r²SCAN gives Ag2ZnAl3 (P4/mmm) an Ag 4d contribution to N(E$_{F}$) in states per eV per Ag atom of 0.063, a Zn 3d contribution to N(E$_{F}$) in states per eV per Zn atom of 0.016 and an Al 3p contribution to N(E$_{F}$) in states per eV per Al atom of 0.28.
r²SCAN predicts that Y$_{2}$Nb$_{3}$Ge$_{4}$ (Pnma) has an Y 4d contribution to N(E$_{F}$) in states per eV per Y atom of 0.25, a Nb 4d contribution to N(E$_{F}$) in states per eV per Nb atom of 0.65, a Ge 4s contribution to N(E$_{F}$) in states per eV per Ge atom of 0.005 and a Ge 4p contribution to N(E$_{F}$) in states per eV per Ge atom of 0.096.
r²SCAN gives Nb$_{6}$VCr (I4/mmm) a Nb 4d contribution to N(E$_{F}$) in states per eV per Nb atom of 0.89, a V 3d contribution to N(E$_{F}$) in states per eV per V atom of 1.31 and a Cr 3d contribution to N(E$_{F}$) in states per eV per Cr atom of 1.22.
r2SCAN+rVV10 gives CoPtS4 (P2/m) a Co 3d contribution to N(E$_{F}$) in states per eV per Co atom of 0.42, a Pt 5d contribution to N(E$_{F}$) in states per eV per Pt atom of 0.10 and a S 3p contribution to N(E$_{F}$) in states per eV per S atom of 0.22.
r²SCAN gives BaAg$_{3}$Al$_{2}$ (Cmcm) a Ba 5d contribution to N(E$_{F}$) in states per eV per Ba atom of 0.88, an Ag 4d contribution to N(E$_{F}$) in states per eV per Ag atom of 0.057 and an Al 3p contribution to N(E$_{F}$) in states per eV per Al atom of 0.48.
r²SCAN predicts that La$_{2}$ZnAl (Fm$\bar{3}$m) has a La 5d contribution to N(E$_{F}$) in states per eV per La atom of 1.27, a La 4f contribution to N(E$_{F}$) in states per eV per La atom of 0.13, a Zn 3d contribution to N(E$_{F}$) in states per eV per Zn atom of 0.014 and an Al 3p contribution to N(E$_{F}$) in states per eV per Al atom of 0.60.
r²SCAN predicts that Y$_{2}$CuZn (P4/mmm) has an Y 4d contribution to N(E$_{F}$) in states per eV per Y atom of 0.83, a Cu 3d contribution to N(E$_{F}$) in states per eV per Cu atom of 0.091 and a Zn 3d contribution to N(E$_{F}$) in states per eV per Zn atom of 0.013.
r²SCAN gives ZrTi$_{3}$In$_{3}$ (P6$_{3}$/m) a Zr 4d contribution to N(E$_{F}$) in states per eV per Zr atom of 0.99, a Ti 3d contribution to N(E$_{F}$) in states per eV per Ti atom of 0.87, an In 5s contribution to N(E$_{F}$) in states per eV per In atom of 0.012 and an In 5p contribution to N(E$_{F}$) in states per eV per In atom of 0.18.
r²SCAN gives TiTaCo2 (Fm-3m) a Ti 3d contribution to N(E$_{F}$) in states per eV per Ti atom of 1.25, a Ta 5d contribution to N(E$_{F}$) in states per eV per Ta atom of 1.15 and a Co 3d contribution to N(E$_{F}$) in states per eV per Co atom of 0.36.
r²SCAN gives Ni7Zn2Ga3 (Fmmm) a Ni 3d contribution to N(E$_{F}$) in states per eV per Ni atom of 0.51, a Zn 3d contribution to N(E$_{F}$) in states per eV per Zn atom of 0.010, a Ga 4s contribution to N(E$_{F}$) in states per eV per Ga atom of 0.040 and a Ga 4p contribution to N(E$_{F}$) in states per eV per Ga atom of 0.27.
r²SCAN predicts that Dy3Ni6Al2 (Im-3m) has a Dy 5d contribution to N(E$_{F}$) in states per eV per Dy atom of 0.67, a Ni 3d contribution to N(E$_{F}$) in states per eV per Ni atom of 0.35 and an Al 3p contribution to N(E$_{F}$) in states per eV per Al atom of 0.54.
r2SCAN+rVV10 predicts that AuRhTe4 (P2/m) has an Au 5d contribution to N(E$_{F}$) in states per eV per Au atom of 0.11, a Rh 4d contribution to N(E$_{F}$) in states per eV per Rh atom of 0.24, a Te 5s contribution to N(E$_{F}$) in states per eV per Te atom of 0.016 and a Te 5p contribution to N(E$_{F}$) in states per eV per Te atom of 0.22.